Simulation summary

DFT (PBEsol) predicts that Sn₃Ge₃Si₂ in Pmm2 has a unit cell volume (8 atoms) of 210.3 Å³ and a volume per atom of 26.28 Å³. DFT (PBEsol) predicts that KTlS in P3m1 has a unit cell volume (3 atoms) of 91.98 Å³.